According to r²SCAN+U, RbEuIrH6 [F-43m] has a mean spins with what they induce (Eu) of 7 μB.
According to r2SCAN, Na2RuF6 [P4_2/mnm] has a mean spins with what they induce (Ru) of 2 μB.